First-principles data

Calculations on NbOI2 [C2, No. 5] with r2SCAN+rVV10 yield a unit-cell volume (16 atoms) of 434.1 Å³ and a volume per atom of 27.13 Å³.
With PBE+D3, we obtain for Mo2C [Pbcn] a cell volume of 146.6 Å³ and a number of atoms in the cell of 12.
Calculations on Cs2CuVO5 [P2_1/m, No. 11] with r2SCANh yield a cell volume V of 362.3 Å³ and a number of atoms in the cell of 18.
Calculations on Nb3RuN4 [P3m1, No. 156] with DFT-PBEsol yield a unit-cell volume (8 atoms) of 83.91 Å³.
Calculations on Al2Se3 [Imm2, No. 44] with DFT-HSE06 yield a unit cell volume (Z = 2) of 254.6 Å³.
With PET-OMAD-S (machine-learned potential), we obtain for TlBiS2 [R-3m, No. 166] a cell volume V (hexagonal axes, Z = 3) of 312.6 Å³ and a volume per atom of 26.05 Å³.
Calculations on Al3AsTe2 [C2/m] with DFT-PBEsol yield a unit-cell volume of 264.2 Å³, a number of atoms in the cell of 12 and a volume per atom of 22.02 Å³.
With SCAN, we obtain for InGaPAs [Pmn21] a unit cell volume (8 atoms) of 191.8 Å³.
With DFT-PBEsol, we obtain for CaSrPb2O6 [P4/mmm, No. 123] a volume of the unit cell of 148.6 Å³ and a number of atoms in the cell of 10.
With r2SCAN+rVV10, we obtain for HfS2 [R-3m, No. 166] a unit cell volume (hexagonal axes, 9 atoms) of 206.0 Å³ and a volume per atom of 22.89 Å³.
Calculations on PS2 [C2, No. 5] with r2SCAN+D4 yield a cell volume (24 atoms) of 559.5 Å³ and a volume per atom of 23.31 Å³.
Calculations on Zr4NbN5 [R-3m, No. 166] with DFT-PBEsol yield a unit cell volume (hexagonal axes, 30 atoms) of 345.7 Å³ and a volume per atom of 11.52 Å³.
With r2SCAN+rVV10, we obtain for Li2PtN2 [P-3m1, No. 164] a unit-cell volume of 45.30 Å³ and a number of atoms in the cell of 5.
With DFT (LDA), we obtain for ilmenite-type CuVO3 [R-3, No. 148] a unit cell volume (hexagonal axes, 30 atoms) of 283.8 Å³.
With DFT-r2SCAN, we obtain for La3Ni3Ga [Cmcm, No. 63] a unit-cell volume (28 atoms) of 593.3 Å³.
With DFT-r2SCAN, we obtain for Hf2FeRh [P4/mmm] a cell volume V (Z = 1) of 65.76 Å³.
Calculations on HfNi4Zn2Ge [P4/mmm, No. 123] with DFT-r2SCAN yield a cell volume V (8 atoms) of 102.1 Å³.
Calculations on CoPd [Pmmm, No. 47] with DFT-PBEsol yield a volume of the conventional unit cell of 76.19 Å³ and a number of formula units Z of 3.
With DFT (LDA), we obtain for Lu2IrCo [P4/mmm, No. 123] a conventional cell volume (Z = 1) of 67.57 Å³.
With DFT-r2SCAN, we obtain for CdMnSi [P4/nmm, No. 129] a unit cell volume (Z = 2) of 96.41 Å³.
Calculations on Li2CuTaTe4 [P-42m] with DFT (LDA) yield a unit cell volume (8 atoms) of 230.9 Å³.
Calculations on Na3Ag2AuS3 [Cmcm, No. 63] with r2SCANh yield a cell volume of 1001 Å³, a number of atoms in the cell of 36 and a volume per atom of 27.80 Å³.
Calculations on CaNb2O6 [C2/m, No. 12] with DFT-PBEsol (remark: doubtful: the cells may differ in a second way, such as a distortion that only some of them made, so their differences needn't come from the stated change) yield a unit cell volume (Z = 2) of 245.5 Å³.
With DFT-HSE06, we obtain for LaSc2IrTe6 [Cmc21] a unit cell volume of 1310 Å³, a number of formula units Z of 4 and a volume per atom of 32.76 Å³.
With PBEsol+SOC, we obtain for VRe [Pm-3m, No. 221] a cell volume V of 27.20 Å³, a number of atoms in the cell of 2 and a volume per atom of 13.60 Å³.
Calculations on NaYO2 [P6_3/mmc, No. 194] with TM yield a unit-cell volume (Z = 2) of 111.4 Å³ and a volume per atom of 13.93 Å³.
Calculations on CaSi2CN2 [Cmc2_1, No. 36] with DFT-r2SCAN yield a conventional cell volume of 274.6 Å³ and a number of formula units Z of 4.
Calculations on Ta2NbN3 [P-6, No. 174] with DFT-r2SCAN yield a cell volume of 68.46 Å³ and a number of atoms in the cell of 6.
Calculations on anti-CdCl2-type Y2C with DFT-r2SCAN yield a volume of the unit cell (hexagonal axes) of 208.9 Å³, a number of formula units Z of 3 and a volume per atom of 23.21 Å³.
With DFT-r2SCAN, we obtain for LiAlGe [P4/nmm, No. 129] a conventional cell volume of 109.4 Å³, a number of formula units Z of 2 and a volume per atom of 18.24 Å³.
With PET-OMat-S (machine-learned potential), we obtain for CoAg [R-3m, No. 166] a cell volume V (hexagonal axes) of 87.01 Å³ and a number of atoms in the cell of 6.
Calculations on Ta6HfC7 [Immm, No. 71] with DFT-r2SCAN yield a cell volume V (Z = 2) of 315.6 Å³.